{"formula": "strontium copper oxychloride (Sr2CuO2Cl2)", "sg": "I4/mmm", "xc": "r2SCAN+rVV10", "unit-cell volume [Å³]": 242.6, "number of atoms in the cell": 14}
{"formula": "CoPtSn4", "sg": "P4/mmm", "xc": "DFT (r2SCAN)", "unit-cell volume [Å³]": 125.5, "number of formula units Z": 1}
{"formula": "Sc2Ag2Cu2InGa", "sg": "P-4m2", "xc": "r2SCAN+SOC", "cell volume [Å³]": 134.9, "number of formula units Z": 1, "volume per atom [Å³]": 16.87}
{"formula": "K3SbCl6", "sg": "Fm-3m", "xc": "DFT (LDA)", "volume of the unit cell (40 atoms) [Å³]": 1239}
{"formula": "CaPdGa2Sn", "sg": "Fmm2", "xc": "mBEEF", "volume of the conventional unit cell [Å³]": 423.3, "number of atoms in the cell": 20, "volume per atom [Å³]": 21.16}
{"formula": "NdSF", "sg": "P4/nmm", "xc": "DFT-PBEsol", "conventional cell volume [Å³]": 102.9, "number of atoms in the cell": 6}
{"formula": "HfGeO4", "sg": "P4/nbm", "xc": "DFT-PBEsol", "cell volume V (12 atoms) [Å³]": 120.7}
{"formula": "Pd2AuIn2", "sg": "P3m1", "xc": "SG4", "conventional cell volume (Z = 1) [Å³]": 94.31, "volume per atom [Å³]": 18.86}
{"formula": "Pb2TiZrO6", "sg": "P4/mmm", "xc": "DFT (LDA)", "unit cell volume [Å³]": 128.4, "number of formula units Z": 1}
{"formula": "zirconium(IV) nitride (Zr3N4)", "sg": "I-43d", "xc": "PET-OMat-S (machine-learned potential)", "cell volume (Z = 4) [Å³]": 447.6, "volume per atom [Å³]": 15.98}
{"formula": "MnAg2", "sg": "Pnma", "xc": "DFT-PBEsol", "unit cell volume (Z = 4) [Å³]": 189.7}
{"formula": "cobalt metaborate (CoB2O4)", "sg": "P21/c", "xc": "r2SCAN+U", "volume of the conventional unit cell (Z = 2) [Å³]": 121.5}
{"formula": "Ra7Sr3(O2)10", "sg": "Pmmm", "xc": "hybrid DFT (HSE06)", "unit cell volume (Z = 1) [Å³]": 504.3}
{"formula": "InGeTe", "sg": "R-3m", "xc": "vdW-DF2", "unit cell volume (hexagonal axes) [Å³]": 651.4, "number of formula units Z": 6}
{"formula": "lead chromate (PbCrO4)", "sg": "I41/a", "xc": "DFT (r2SCAN)", "conventional cell volume (Z = 4) [Å³]": 336.4, "volume per atom [Å³]": 14.02}
{"formula": "NiAu2Zn", "sg": "Fm-3m", "xc": "hybrid DFT (HSE06)", "cell volume [Å³]": 236.1, "number of formula units Z": 4}
{"formula": "K6SiTe", "sg": "Pmmm", "xc": "DFT-PBEsol", "conventional cell volume (8 atoms) [Å³]": 432.8}
{"formula": "Sc4FeAl3", "sg": "Im-3m", "xc": "DFT (r2SCAN)", "unit cell volume [Å³]": 298.6, "number of formula units Z": 2, "volume per atom [Å³]": 18.66}
{"formula": "CuLu3Sb2Te2", "sg": "P-4m2", "xc": "PET-OMAD-S (machine-learned potential)", "unit cell volume (8 atoms) [Å³]": 278.9}
{"formula": "SnGe9", "sg": "R3m", "xc": "SevenNet-0 (machine-learned potential)", "volume of the conventional unit cell (hexagonal axes) [Å³]": 750.3, "number of formula units Z": 3}
{"formula": "Cu6GaSb", "sg": "Pmm2", "xc": "DFT-PBEsol", "cell volume V [Å³]": 105.0, "number of formula units Z": 1}
{"formula": "MgPd3S4", "sg": "I4/mmm", "xc": "DFT (r2SCAN)", "unit cell volume [Å³]": 261.0, "number of formula units Z": 2, "volume per atom [Å³]": 16.31}
{"formula": "Hg4SiS6", "sg": "Cc", "xc": "DFT (r2SCAN)", "unit cell volume [Å³]": 1050, "number of formula units Z": 4, "volume per atom [Å³]": 23.86}
{"formula": "SrBiF5", "sg": "C2/c", "xc": "DFT (r2SCAN)", "unit cell volume [Å³]": 404.2, "number of formula units Z": 4, "volume per atom [Å³]": 14.44}